* tetragonal GaTaZr [P4/nmm]: r²SCAN Re(ε) at 633 nm -0.80, ε2 at 633 nm 16
* orthorhombic AuNiBa2 [Amm2]: r²SCAN Re(ε) at 633 nm -0.38, ε2 at 633 nm 15